Computed values

crystal  space group  functional  result
zinc thioaluminate  #164  HSE06+D3  volume of the conventional unit cell 270.1 Å³; number of atoms in the cell 14; volume per atom 19.29 Å³
BiTaO5  P-1  DFT-r2SCAN  cell volume V 177.7 Å³; number of formula units Z 2
BaLaVO4  Cmcm  MACE-MPA-0 (machine-learned potential)  unit cell volume 413.2 Å³; number of atoms in the cell 28
L-SbOF  Pnma  PET-OMAD-S (machine-learned potential)  unit cell volume 210.2 Å³; number of formula units Z 4
AlGa2P2Sb  #8  vdW-DF  cell volume 298.2 Å³; number of atoms in the cell 12; volume per atom 24.85 Å³
C14 Fe2Sc  -  PET-OMat-S (machine-learned potential)  conventional cell volume 168.8 Å³; number of formula units Z 4
hcp platinum  -  SevenNet-l3i5 (machine-learned potential)  unit-cell volume (2 atoms) 31.58 Å³
LiMgZnMn3O8  R3m  MACE-MPA-0 (machine-learned potential)  unit-cell volume (hexagonal axes, 42 atoms) 445.2 Å³
Zr3Zn  #187  DFT-HSE06  volume of the conventional unit cell (Z = 1) 87.11 Å³
AgTl5I4Br2  #38  r2SCAN+rVV10  cell volume (24 atoms) 977.3 Å³
InAg3  #25  DFT-r2SCAN  unit cell volume 73.80 Å³; number of formula units Z 1
AgK5O2S  #123  optB86b-vdW  unit-cell volume (Z = 1) 245.8 Å³